hybrid DFT (HSE06) gives tetragonal Cd2 Mg2 Sr1 (space group I4/mmm, no. 139) a formation energy of -0.21 eV/atom.
DFT (r2SCAN) gives orthorhombic Au3 Ba2 In1 (space group Fmmm, no. 69) an electrons per atom (filled shells, In 5p) of 2.6 and a band centre from the Fermi level (filled shells, In 5p) of -2.13 eV.
DFT (r2SCAN) predicts that monoclinic Ag3 Ga9 Sr1 (space group C2/m, no. 12) has a states at the Fermi level of 0.31 per eV per atom.
DFT (r2SCAN) predicts that K2W2O7 (space group P21/c) has a bulk over shear modulus of 1.85, a longitudinal sound speed of 4.23 km/s, a transverse sound speed of 2.37 km/s, a mean sound speed of 2.63 km/s, a Debye temperature of 321 K and a minimum lattice thermal conductivity of 0.84 W/(m K).
a learned potential predicts that amorphous Ge18Si7Se75 has a density of 3.724 g/cm³, a number density of 30.194 atoms/nm³ and a mean coordination of 2.503.
r²SCAN+rVV10 with HSE06 band edges gives F on S's site in Bi2OS2 (space group P4/nmm) (site 2c at 0.25 0.25 0.81) (remark: further charges may be stable) a transition level above valence band (+1/0) of 1.28 eV and a transition level below conduction band (+1/0) of 0.00 eV.
r²SCAN+rVV10 gives InAlSe2 (space group P-1) an energy above hull of 62 meV/atom, a cohesive energy of 3.72 eV/atom and a density of 4.65 g/cm³.
r²SCAN+rVV10 with HSE06 band edges gives a V_Se center in tetragonal Cu2 Mo1 Se4 (space group P-42m, no. 111) an emission width at 300 K (electron capture at charge +1) of 0.29 eV.